First-principles data

crystal & symmetry & system & functional & result \\
\hline
BiEuSb & Cmcm & 151Eu nuclear gamma resonance (NGR) spectrum & r2SCAN+rVV10 & δ(Eu) relative to EuF$_{3}$ -10.1 mm/s; europium nuclear quadrupole coupling e²Qq 2.60 mm/s; electric field gradient V$_{zz}$ at Eu 2.07 ×10²¹ V/m²; EFG asymmetry (Eu) 0.77 \\
Sn$_{2}$Cu$_{2}$Eu & C2/m & 151Eu nuclear gamma resonance (NGR) spectrum & r²SCAN & δ(Eu) relative to EuF$_{3}$ -10.0 mm/s; europium nuclear quadrupole coupling e²Qq 7.21 mm/s; electric field gradient V$_{zz}$ at Eu 5.73 ×10²¹ V/m²; EFG asymmetry (Eu) 0.87 \\
SnPdEu & Pnma & 151Eu nuclear gamma resonance (NGR) spectrum & r²SCAN & δ(Eu) relative to EuF$_{3}$ -7.8 mm/s; europium nuclear quadrupole coupling e²Qq 7.53 mm/s; electric field gradient V$_{zz}$ at Eu 5.99 ×10²¹ V/m²; EFG asymmetry (Eu) 0.29 \\
Al$_{2}$Eu$_{2}$SrGe$_{4}$ & C2/m & 151Eu nuclear gamma resonance (NGR) spectrum & r²SCAN & δ(Eu) relative to EuF$_{3}$ -9.7 mm/s; europium nuclear quadrupole coupling e²Qq -7.02 mm/s; electric field gradient V$_{zz}$ at Eu -5.59 ×10²¹ V/m²; EFG asymmetry (Eu) 0.58 \\
PtEuSr$_{2}$O$_{6}$ & P2$_{1}$/c & 151Eu nuclear gamma resonance (NGR) spectrum & r²SCAN & δ(Eu) relative to EuF$_{3}$ 3.0 mm/s \\